DFT results

r2SCAN predicts that Li$_2$CeN$_2$ (No. 164) has a highest polar longitudinal frequency of 637 cm-1.